Compound	Space group	Theory	Result
PbSi2	P2/m, no. 10	PET-MAD-S 1.6 (machine-learned potential)	unit cell volume 314.6 Å³; number of formula units Z 4
hexagonal Ni2In	P63/mmc	AM05	unit cell volume 80.60 Å³; number of formula units Z 2; volume per atom 13.43 Å³
chalcomenite (CuSeO3·2H2O)	-	r²SCAN	unit cell volume 446.2 Å³; number of formula units Z 4
Au3MoNi	C2/c, no. 15	EAM (force field)	unit cell volume (Z = 4) 320.0 Å³; volume per atom 16.00 Å³
Ta3NbO10	Pm	MACE-MPA-0 (machine-learned potential)	unit cell volume (14 atoms) 244.5 Å³; volume per atom 17.46 Å³
CuPtSn8	C222	HISS	unit cell volume 470.5 Å³; number of atoms in the cell 20
WMo2Pt	P4/mmm	GGA-PBEsol	unit cell volume 60.86 Å³; number of atoms in the cell 4; volume per atom 15.21 Å³
BaLaMnO4	I4mm, no. 107	r²SCAN+U	unit cell volume 202.2 Å³; number of formula units Z 2
CuIrRhTi	Pmmm, no. 47	PET-OMAD-S (machine-learned potential)	unit cell volume 53.31 Å³; number of formula units Z 1
Au3PtSr2	R-3m, no. 166	GGA-PBEsol	unit cell volume (hexagonal axes, 18 atoms) 382.0 Å³
C2Mo4PSi	P-6m2, no. 187	PET-OMat-S (machine-learned potential)	unit cell volume 101.8 Å³; number of atoms in the cell 8; volume per atom 12.73 Å³
CGe3Pb3Sn	Amm2, no. 38	GGA-PBEsol	unit cell volume 434.3 Å³; number of formula units Z 2
thiourea (CH4N2S) phase VI	-	HSE06+D3	unit cell volume (Z = 12) 1027 Å³; volume per atom 10.70 Å³
Ag3SeTaTe3	Cmc2_1, no. 36	r²SCAN	unit cell volume (32 atoms) 1044 Å³
AuCl3In2	P-3m1, no. 164	PET-MAD-S 1.6 (machine-learned potential)	unit cell volume (6 atoms) 167.4 Å³
Sc3AlO6	R3	GGA-PBE	unit cell volume (hexagonal axes, 30 atoms) 332.1 Å³
Hf2S4Se2Zr	Cm, no. 8	LDA	unit cell volume (18 atoms) 390.5 Å³
FeRu3Ga12	Amm2	HSE06	unit cell volume 544.1 Å³; number of atoms in the cell 32
kosmochlor (CrNaO6Si2)	-	B3LYP	unit cell volume (40 atoms) 430.8 Å³; volume per atom 10.77 Å³
Pb4SiSn5	Cm, no. 8	GGA-PBEsol	unit cell volume 711.4 Å³; number of formula units Z 2
KTaO3	Pm-3m	GGA-PBEsol	unit cell volume 63.30 Å³; number of formula units Z 1; volume per atom 12.66 Å³
GeO4Sn	I4_1md, no. 109	TPSS	unit cell volume 265.9 Å³; number of formula units Z 4
FeGa3	P4_2/mnm, no. 136	PET-OMat-S (machine-learned potential)	unit cell volume (Z = 4) 257.1 Å³
AgPt4	C2/m, no. 12	PET-OMAD-S (machine-learned potential)	unit cell volume 152.7 Å³; number of formula units Z 2; volume per atom 15.27 Å³